Within r2SCAN+rVV10, WRu3Co2 (space group P-6m2) is found to have a unit cell volume (6 atoms) of 78.48 Å³.
Within PET-MAD-S 1.6 (machine-learned potential), wurtzite CdS is found to have a cell volume (Z = 2) of 101.4 Å³ and a volume per atom of 25.35 Å³.
Within PBEsol, RuSrTeO6 (space group P312) is found to have a unit-cell volume (9 atoms) of 126.7 Å³ and a volume per atom of 14.08 Å³.
Within r²SCAN, W4Nb (space group R-3m) is found to have a volume of the conventional unit cell (hexagonal axes) of 243.6 Å³ and a number of atoms in the cell of 15.
Mn3MgO4 (space group P-4m2) was studied in PBE, where its volume of the conventional unit cell (Z = 1) equals 100.6 Å³.
AlSb (space group F-43m) was studied in LAK, where its volume of the conventional unit cell equals 246.1 Å³, its number of atoms in the cell equals 8 and its volume per atom equals 30.76 Å³.
Pd2Ca (space group P63/mmc) was studied in r²SCAN, where its unit-cell volume equals 225.8 Å³ and its number of formula units Z equals 4.
full-Heusler FeCo2Ge was studied in PBE, where its unit-cell volume equals 188.6 Å³ and its number of atoms in the cell equals 16.
ThK2Br8 (space group C2/m) was studied in r2SCAN+rVV10, where its cell volume V (22 atoms) equals 851.8 Å³.
LaSeO (space group Cmce) was studied in PBEsol, where its volume of the unit cell equals 486.1 Å³ and its number of formula units Z equals 8.
Within PBEsol, PtRb2H6 (space group Fm-3m) is found to have a unit cell volume (36 atoms) of 597.2 Å³.
Within r²SCAN, IrZr6Te2 (space group P-62m) is found to have a conventional cell volume (Z = 1) of 196.1 Å³.
AlNaTe2 (space group I-42d) was studied in r²SCAN, where its unit cell volume (Z = 4) equals 541.4 Å³.
Ga2GeSe4 (space group P21) was studied in r2SCAN+rVV10, where its unit cell volume (14 atoms) equals 362.6 Å³.
Ag2HgGeS2Se2 (space group Fmm2) was studied in PET-MAD-S 1.6 (machine-learned potential), where its conventional cell volume equals 795.6 Å³, its number of formula units Z equals 4 and its volume per atom equals 24.86 Å³.
Within r²SCAN, AlGaSb2 (space group R3m) is found to have a cell volume (hexagonal axes) of 349.9 Å³ and a number of formula units Z of 3.
CdSr2PAs (space group Cmc21) was studied in r2SCAN+D4, where its conventional cell volume equals 555.4 Å³, its number of formula units Z equals 4 and its volume per atom equals 27.77 Å³.
PaCe2Ba3P6 (space group C2/m) was studied in r2SCAN+rVV10, where its cell volume V (24 atoms) equals 689.5 Å³.
ScMgZr (space group P4mm) was studied in r²SCAN, where its cell volume equals 140.1 Å³ and its number of atoms in the cell equals 6.
Within PET-MAD-S 1.6 (machine-learned potential), MgFr2Se2 (space group Ibam) is found to have a volume of the conventional unit cell (20 atoms) of 770.8 Å³.
TeAsCl (space group P63mc) was studied in MACE-MPA-0+D3(BJ) (machine-learned potential), where its unit-cell volume (6 atoms) equals 167.8 Å³.
Fr6H2Br3Cl (space group Cm) was studied in HSE06, where its unit-cell volume equals 1103 Å³ and its number of formula units Z equals 2.
Within PET-OMAD-S (machine-learned potential), ordered PbTe0.75Se0.25 (space group Pm-3m) is found to have a volume of the conventional unit cell of 258.6 Å³ and a number of atoms in the cell of 8.
Within PBEsol, Pb2Ca6NF (space group Fm-3m) is found to have a volume of the conventional unit cell (40 atoms) of 928.0 Å³ and a volume per atom of 23.20 Å³.
Within r²SCAN, Pd3CoFe6 (space group C2/m) is found to have a cell volume (40 atoms) of 515.6 Å³.
Within PET-OMAD-S (machine-learned potential), chalcopyrite GaCuS2 (space group I-42d) is found to have a unit cell volume (Z = 4) of 292.3 Å³.
Within r2SCAN+U, CrInMgO4 (space group P4122) is found to have a unit cell volume of 317.0 Å³, a number of formula units Z of 4 and a volume per atom of 11.32 Å³.
Ta4Co2PdSe12 (space group C2/m) was studied in rVV10, where its cell volume equals 836.6 Å³ and its number of formula units Z equals 2.
Within PET-OMat-S (machine-learned potential), ordered PbS0.5Te0.5 (space group C2/m) is found to have a cell volume V of 248.1 Å³ and a number of atoms in the cell of 8.
LaScIn2O6 (space group P-6m2) was studied in r²SCAN, where its unit cell volume equals 147.0 Å³ and its number of formula units Z equals 1.
Within PBEsol, GaCuSTe (space group Aem2) is found to have a volume of the conventional unit cell of 722.0 Å³ and a number of atoms in the cell of 32.
Within optB86b-vdW, Cd(NH3)I2 (space group R3m) is found to have a unit cell volume (hexagonal axes, Z = 3) of 522.9 Å³.